Simulation summary

tetragonal PbBi₂Nb₂O₉ (I4/mmm) | r²SCAN | formation energy per atom: -2.13 eV per atom